Simulation summary

Sr3Ga3N5 (P-1); DFT (r2SCAN); unit cell volume: 337.7 Å³; number of formula units Z: 2
magnesium nickel telluride MgNi5Te6 (P-31m); MACE-MPA-0 (machine-learned potential); conventional cell volume (Z = 1): 238.8 Å³